{"compound": "hexagonal InCa3Na3P4", "space_group": "P6_3mc", "method": "r2SCAN meta-GGA", "nearest-neighbour In–P distance [angstrom]": 2.53, "nearest-neighbour Na–P distance [angstrom]": 2.79, "nearest-neighbour Ca–P distance [angstrom]": 2.90}
{"compound": "rhombohedral SrSiB2O6", "space_group": "R-3", "system": "temp. 300 K", "method": "r2SCAN meta-GGA", "median phonon group velocity (heat-carrying modes, κ_max direction) [km s⁻¹]": 3.2, "median phonon scattering time for heat-carrying modes in the direction of best heat conduction [ps]": 6.0}
{"compound": "rock-salt TmN(100)", "system": "terminated by TmN over TmN", "method": "r2SCAN meta-GGA", "remark": "4f levels left out", "filled surface-state level above Ev [eV]": 0.11, "directionally averaged tensile surface stress [N/m]": 2.7}
{"compound": "4H-SiC/a-Si0.8B0.2O1.9 interface", "method": "r2SCAN meta-GGA", "remark": "a learned potential made the glass", "dielectric film density [g/cm^3]": 2.177, "relative permittivity of the insulating film at optical frequencies": 2.142}
{"compound": "monoclinic Sn2Zn3Cs2S8", "space_group": "C2", "method": "derived from HSE06, and from the study of doping limits (r2SCAN, against HSE06's band edges)", "energy difference between the n-type and p-type doping limits [eV]": 0.28}
{"compound": "rhombohedral InYS2", "space_group": "R3m", "method": "r2SCAN meta-GGA", "r2SCAN band gap without spin-orbit coupling [eV]": 1.13}
{"compound": "CaSe (100) (Fm-3m)/GaBO3 (10-11) (R-3c) heterointerface", "method": "r2SCAN+rVV10 with HSE06 band edges", "valence band offset of the film with respect to the substrate [eV]": 3.27, "conduction band offset of the film with respect to the substrate [eV]": -0.189}
{"compound": "rhombohedral IrCa4O6", "space_group": "R-3c", "method": "r2SCAN meta-GGA", "crystal density [g/cm^3]": 5.32, "formation energy with respect to competing phases [meV/atom]": 30, "E_coh [eV/atom]": 5.55}